Computed values

| crystal | space group | case | functional | remark | result |
|---|---|---|---|---|---|
| CdZn₂O₃ | Cc, No. 9 | - | r2SCAN | - | band center of the strongest IR absorption 370 cm⁻¹; integrated IR intensity (strongest peak) 1051 km/mol; total intensity of the IR-active modes 3247 km/mol; highest longitudinal-optic (LO) polar mode frequency 543 cm⁻¹ |
| W_Ti substitutional defect at the Si₀.₅Ge₀.₅(001)/C49-TiSi₂(010) interface | - | 1.62×10¹⁴ cm⁻² | r2SCAN | an idealized interface; this method failed its lab check | energy change on moving the impurity from the main interface site to the Ge site in the bulk of Si₀.₅Ge₀.₅ 4.35 eV; energy change on moving the impurity from the main interface site to the Si site in the bulk of Si₀.₅Ge₀.₅ 4.30 eV; relative energy of a dopant substituting for Ti in the 2nd atomic layer of C49-TiSi₂ (main interface site = 0) 0.00 eV; impurity energy on the titanium sublattice deep inside C49-TiSi₂, measured from the main interface site 0.87 eV |
| Fe₃Ni₁₂Pd | P4/mmm, No. 123 | - | r2SCAN | - | magnetic moment per atom 1.1 μ_B/atom |
| CaYRh₂ | P4/mmm, No. 123 | - | PBEsol | - | ρ_0λ along c 13.35 10⁻¹⁶ Ω m²; Poisson's ratio from the Hill-averaged bulk and shear moduli 0.321; aggregate compressional wave velocity V_P 4.434 km/s; polycrystalline transverse sound velocity 2.276 km/s; elastic Debye temperature θ_D 283.1 K |
| SrAl₂SiSn | P3m1, No. 156 | - | HSE06 | - | minimum optical phonon frequency ω_min at the Γ point (imaginary modes negative) 58.03 cm⁻¹ |
| KNa₂Sc₂TiSe₆ | P31m, No. 157 | - | PBEsol+DMFT at 600 K with a fixed double counting, paramagnetic | - | DMFT gap in the paramagnetic phase 0.0 eV; DMFT mass renormalization 1.97; Sommerfeld coefficient γ per formula unit from DMFT 34.4 mJ/(mol K²); largest DMFT instantaneous local moment m_inst along the spin quantisation axis 1.60 μ_B; maximum persistent local magnetic moment along one axis in the paramagnetic state (DMFT) 0.73 μ_B |
| Ca₂TeCl₂ | P3̄m1, No. 164 | - | r2SCAN+D3(BJ) | - | average electron effective mass 0.54 mₑ |
| Na₃ThTi₂Te₆ | C2/m, No. 12 | - | r2SCAN+rVV10 | - | abs(m_spin) on Ti (SOC) 1.25 μ_B; total spin moment M_spin with spin–orbit coupling (SOC) 3.00 μB per formula unit |
| Mg8Au2In3 | Cmmm | - | r2SCAN | - | 44 component of the elastic stiffness tensor in Voigt notation 29.2 GPa; 55 component of the elastic stiffness tensor in Voigt notation 22.9 GPa; 66 component of the elastic stiffness tensor in Voigt notation 29.8 GPa |
| Mg₈ZnN₆ | P6₃/mcm, No. 193 | - | r2SCAN | - | axial strain ε_a (%) at a volume strain of 1% 0.30; Δc/c (%) per 1% ΔV/V 0.39 |
| MgFe₂B₄ | Immm, No. 71 | - | r2SCAN | - | (ρλ)_max (worst transport axis) 80.9 ×10⁻¹⁶ Ω m² |
| NaNiIrO₄ | Imma, No. 74 | - | r2SCAN+U | - | m*_h,b 0.64 mₑ; m_h* (∥ a) 6.1 mₑ; effective mass of holes in the c direction 46 mₑ |